[r2SCAN] HfSn3S6Se2 [R-3m]: unit cell volume (hexagonal axes) = 884.7 Å³, number of formula units Z = 3
[mBEEF] Ti2VNi [P4/mmm]: unit cell volume = 56.07 Å³, number of formula units Z = 1, volume per atom = 14.02 Å³
[r2SCAN] CuAgHgSnTe4 [C2]: unit cell volume (Z = 2) = 513.1 Å³, volume per atom = 32.07 Å³
[r2SCAN+U] CrTaO4 [C2/m]: unit cell volume = 299.8 Å³, number of atoms in the cell = 24
[BEEF-vdW] Ca6MgCu22 [Fm-3m]: unit cell volume = 1956 Å³, number of atoms in the cell = 116, volume per atom = 16.86 Å³
[LDA] ordered Mg0.5Cd0.5S0.5Te0.5 [R3m]: unit cell volume (hexagonal axes, 12 atoms) = 336.5 Å³
[r2SCAN] NaSrBeF5 [C2/c]: unit cell volume (32 atoms) = 428.5 Å³
[r2SCAN] ZnBeWMoN4 [R3m]: unit cell volume (hexagonal axes) = 231.8 Å³, number of formula units Z = 3, volume per atom = 9.660 Å³
[r2SCAN] Ba8Zr3O14 [P2/c]: unit cell volume (50 atoms) = 896.5 Å³, volume per atom = 17.93 Å³
[PBEsol] ordered Hf0.5Zr0.5C [R-3m]: unit cell volume (hexagonal axes, 12 atoms) = 149.8 Å³
[r2SCAN+U+rVV10] Rb2TlCrBr6 [P21/c]: unit cell volume (20 atoms) = 668.4 Å³, volume per atom = 33.42 Å³
[r2SCAN0] CsTmCdTe3 [Cmcm]: unit cell volume (24 atoms) = 899.8 Å³